Simulation summary

## AgPbMgF5 (Pm)
r2SCAN meta-GGA results
unit cell volume (16 atoms): 232.8 Å³

## hexagonal GaP (P-6m2)
r2SCAN meta-GGA results
unit cell volume: 35.19 Å³
number of atoms in the cell: 2